{"formula": "monoclinic Rb₂Mn(SO₄)F₃", "sg": "P2₁/c, monoclinic", "xc": "r²SCAN+U", "T_ord (mean field) [K]": 25, "T_CW [K]": -25, "width of the magnon spectrum [meV]": 3.3, "largest spin-wave velocity [km/s]": 1.8}
{"formula": "monoclinic CaRhGe₂", "sg": "C2/m, monoclinic", "case": "neutral germanium vacancy defect (Vac_Ge) (site 3 of 3), 32-atom cell", "xc": "HISS", "DOS within ~0.4 eV of E_F [states/eV per atom]": 0.380}
{"formula": "orthorhombic aluminium nitride (AlN)", "sg": "Pmn2₁, orthorhombic", "case": "(120) surface plane", "xc": "DFT-r2SCAN", "E_surf [J/m^2]": 2.55}
{"formula": "Gd6WO12", "sg": "R-3", "xc": "DFT-HSE06", "high-frequency dielectric constant": 4.13, "refractive index n": 2.03, "linear birefringence": 0.050, "normal-incidence reflectivity from ε_∞": 0.116, "electronic polarizability [Å³ per formula unit]": 32.6}
{"formula": "hexagonal Nb₃VS₆", "sg": "P6₃22, hexagonal", "xc": "DFT-r2SCAN", "vibrational Helmholtz free energy at 50 K [meV atom⁻¹]": 51, "vibrational Helmholtz free energy at 100 K [meV atom⁻¹]": 50, "vibrational Helmholtz free energy at 200 K [meV atom⁻¹]": 41, "vibrational Helmholtz free energy at 298 K [meV atom⁻¹]": 22, "vibrational Helmholtz free energy at 600 K [meV atom⁻¹]": -73, "vibrational Helmholtz free energy at 1000 K [meV atom⁻¹]": -257}
{"formula": "ludlockite PbFe₄As₁₀O₂₂", "xc": "r²SCAN+U+rVV10", "minimum arsenic–oxygen bond distance d_min [Å]": 1.74, "minimum iron–oxygen bond distance d_min [Å]": 1.95, "minimum lead–oxygen bond distance d_min [Å]": 2.52}
{"formula": "hexagonal SrPd₃CuB", "sg": "P6/mmm, hexagonal", "xc": "DFT-r2SCAN", "palladium 4d occupation number per atom": 9.3, "E_F-referenced center of mass of the occupied Pd 4d partial DOS [eV]": -3.58, "copper 3d occupation number per atom": 9.8, "E_F-referenced center of mass of the occupied Cu 3d partial DOS [eV]": -2.35, "boron 2p occupation number per atom": 2.4, "E_F-referenced center of mass of the occupied B 2p partial DOS [eV]": -4.46}
{"formula": "tetragonal LaOF(101) with a rhombohedral RbLaO₂(101̄4) overlayer", "xc": "r²SCAN+rVV10 with HSE06 band edges", "VBM of RbLaO₂ relative to LaOF [eV]": 0.941, "CBM of RbLaO₂ relative to LaOF [eV]": -0.707}
{"formula": "tetragonal PdCrTeO₆", "sg": "P4₂nm, tetragonal", "xc": "DFT-HSE06", "calculated band gap in one spin channel [eV]": 2.32}
{"formula": "orthorhombic Sr₂CaPt₂", "sg": "Immm, orthorhombic", "xc": "DFT-r2SCAN", "EFG tensor eigenvalue V_zz for Sr [×10²¹ V/m²]": 2.30, "quadrupole asymmetry parameter for strontium": 0.45, "magnitude of e²qQ/h at the Sr site [MHz]": 17.0, "highest Sr NQR frequency [MHz]": 2.78, "EFG tensor eigenvalue V_zz for Ca [×10²¹ V/m²]": 6.06, "quadrupole asymmetry parameter for calcium": 0.43}
{"formula": "tetragonal TiTaO₄", "sg": "I4̄m2, tetragonal", "case": "+0.8% biaxial strain in the (001) plane", "xc": "DFT-PBEsol", "volume [A^3/atom]": 12.2}
{"formula": "glassy Si₀.₄₉Y₀.₂₉Sc₀.₂₂O₁.₇₅", "xc": "DFT-r2SCAN", "remark": "a learned potential made the glass", "form. energy [eV per atom]": -3.339}
{"formula": "hexagonal AuNiO₂", "sg": "P6₃/mmc, hexagonal", "case": "on the lattice of AuRhO2", "xc": "PBEsol+DMFT", "maximum dynamically screened moment of a d shell in the paramagnetic state [μB]": 1.687, "maximum instantaneous local moment of a d shell [μB]": 1.804, "QP mass enhancement": 2.990}
{"formula": "Sr3Sn2O7", "sg": "Cmcm", "case": "O migration by the vacancy mechanism, charge: -2, path: the easiest", "xc": "HSE06 on a learned potential's paths", "activation energy for migration [eV]": 0.54}
{"formula": "cubic MoIn₄", "sg": "Im3̄m, cubic", "xc": "WC", "heat of formation [eV per atom]": 0.06}
{"formula": "Ba(OCN)I", "sg": "Pnma", "xc": "DFT-r2SCAN", "electron Fröhlich coupling constant": 4.07, "electron polaron binding energy E_p [meV]": 94, "electron-polaron mass m_pol [m_0]": 2.3, "Fröhlich electron-phonon coupling parameter for holes": 8.03, "mean longitudinal optical phonon energy [meV]": 22}
{"formula": "Fm-3m Mg2Ge(111) on Fd-3m Ge(111)", "xc": "r²SCAN+rVV10 with HSE06 band edges", "VBM of Mg₂Ge relative to Ge [eV]": -0.459, "CBM of Mg₂Ge relative to Ge [eV]": -0.708}
{"formula": "cubic Hf₄N", "sg": "Pm3̄m, cubic", "case": "(110) surface plane, top layer a half layer of Hf₂N, then 2 Hf", "xc": "DFT-r2SCAN", "electron work function [eV]": 3.36}
{"formula": "C substituting for As at the As-terminated ErAs(001)/GaAs(001) interface", "case": "1.56×10¹⁴ per cm²", "xc": "DFT-r2SCAN", "remark": "the Fermi level reaches a band edge; an idealized interface; this method failed its lab check on Si and Ge", "n-type Schottky barrier height [eV]": 0.97, "Schottky barrier height for holes [eV]": -0.01}
{"formula": "Ti3C2As", "sg": "P63/mmc", "xc": "PET-OMat-S (machine-learned potential)", "G_VRH [GPa]": 111.6, "isotropic Young's modulus in the Voigt–Reuss–Hill (VRH) scheme [GPa]": 279.3, "elastic constant C11 [GPa]": 315.4, "elastic constant C12 [GPa]": 124.8, "elastic constant C13 [GPa]": 119.8, "elastic constant C33 [GPa]": 326.5}
{"formula": "tetragonal K₄Re₂OCl₁₀", "sg": "I4/mmm, tetragonal", "xc": "r²SCAN+rVV10", "potassium 3p occupation number per atom": 6.0, "occupied K 3p band centre relative to the VBM [eV]": -13.04, "rhenium 5d occupation number per atom": 4.9, "occupied Re 5d band centre relative to the VBM [eV]": -3.20, "oxygen 2p occupation number per atom": 4.8, "occupied O 2p band centre relative to the VBM [eV]": -5.11}
{"formula": "trigonal Hf₃TaS₇Se", "sg": "P3m1, trigonal", "case": "bromine at the sulfur position (Br_S) (site 4 of 7), 1 in 28", "xc": "r²SCAN+D3(BJ)", "remark": "doubtful: the average over energy may be far from the value at the Fermi level itself, and can even change the other way", "DOS within ~0.4 eV of E_F [states/eV per atom]": 0.149}
{"formula": "trigonal LaScPd₂Ga₂", "sg": "P3̄m1, trigonal", "xc": "PET-OMAD-S (machine-learned potential)", "compression modulus [GPa]": 90}
{"formula": "monoclinic Zn₃AsP", "sg": "P2₁/m, monoclinic", "xc": "DFT-r2SCAN", "compression modulus [GPa]": 40}
{"formula": "rhombohedral Sb₂TeSe₂(0001) with a rhombohedral RbTbS₂(0001) overlayer", "xc": "r²SCAN+rVV10 with HSE06 band edges", "remark": "4f levels left out", "VBM of RbTbS₂ relative to Sb₂TeSe₂ [eV]": 0.733, "CBM of RbTbS₂ relative to Sb₂TeSe₂ [eV]": 3.35}
{"formula": "monoclinic Cs₂CaCe₂S₆", "sg": "C2/m, monoclinic", "xc": "r²SCAN+rVV10", "EFG tensor eigenvalue V_zz for Cs [×10²¹ V/m²]": -12.5, "quadrupole asymmetry parameter for cesium": 0.15, "magnitude of e²qQ/h at the Cs site [MHz]": 1.04, "highest Cs NQR frequency [MHz]": 0.222, "EFG tensor eigenvalue V_zz for Ca [×10²¹ V/m²]": 1.40, "quadrupole asymmetry parameter for calcium": 0.25}
{"formula": "tetragonal KNaNdNbO₅", "sg": "P4/nmm, tetragonal", "case": "(101) surface plane, top layer a half layer of Na, then a half layer of Na and 2 O", "xc": "DFT-r2SCAN", "change in distance of the outermost Na atoms from the slab midplane on relaxation [Å]": -0.23}
{"formula": "Ag4InBi", "sg": "F-43m", "xc": "DFT-r2SCAN", "unscreened free-electron (Drude) plasma energy [eV]": 5.78, "lowest plasmon frequency [eV]": 9.70, "plasmonic quality factor −ε_1/ε_2 at 633 nm": 0.28, "solar absorptance of an opaque sample [%]": 29, "VLT (10 nm film) [%]": 18, "⟨ε_2^inter⟩ (800–2500 nm)": 46}
{"formula": "triclinic C₁₄H₄Cl₆N₄", "sg": "P1̄, triclinic", "xc": "r²SCAN+D3(BJ)-ATM+SOC", "remark": "doubtful", "conduction-band effective mass [m_0]": 4.83}
{"formula": "MnSb4SeS6", "sg": "C2/m", "xc": "DFT-HSE06", "calculated E_g [eV]": 1.01}
{"formula": "RbBeSb", "sg": "P63/mmc", "xc": "r²SCAN+rVV10", "heat of formation [eV per atom]": -0.33}
{"formula": "orthorhombic NbCoAl", "sg": "Pnma, orthorhombic", "case": "(010) surface plane, 7.7 Å film", "xc": "HSEsol", "DOS within ~0.2 eV of E_F [states/eV per atom]": 0.452}